DFT results

r²SCAN+rVV10 predicts that Rb2Ge2Si2O7 (P-3m1) has a magnetic moment of 0.0 μB/atom.

r²SCAN+rVV10 predicts that stibnite Sb2S3 (Pnma) has a magnetic moment of 0.0 μB/atom.